DFT (r2SCAN) predicts that AgRuF6 (space group F-43m) has a net magnetic moment of 0.00 μB/formula unit.
r²SCAN+rVV10 predicts that Zr<sub>2</sub>InC MAX phase has a net magnetic moment of 0.00 μB per formula unit.
hybrid DFT (HSE06) gives trigonal C3 Cr1 Si1 Ti1 (space group No. 156) (remark: another spin order may be lower) a net moment per formula unit of 2.00 μB.
DFT (r2SCAN) gives orthorhombic Al1 Fe6 Te3 (space group No. 63) a net magnetic moment of 17.35 μB per formula unit.
r²SCAN+U predicts that orthorhombic chromium orthovanadate (space group No. 63) has a net moment per formula unit of 0.00 μB.
r²SCAN+rVV10 predicts that orthorhombic Co1 Rb2 Se2 (space group No. 72) has a total spin moment of 0.00 μB per formula unit.
DFT (PBE) gives LuCr2Fe10 (space group Immm) (remark: another spin order may be lower) a net magnetic moment of 17.00 μB/formula unit.
r²SCAN+rVV10 predicts that trigonal Bi2 Co3 Li1 Sn1 Zr3 (space group No. 156) has a magnetic moment of 0.00 μB/formula unit.